First-principles data

monoclinic Zn2CrWO6 (space group P21/c) / r2SCAN+U shifted to the HSE06 gap / computed onset above band gap: 0.40 eV / onset of direct absorption at 10 per μm: 2.71 eV / direct absorption at 589 nm: 5.9 per μm / efficiency of an ideal solar cell 0.5 μm thick by direct absorption: 22.6 %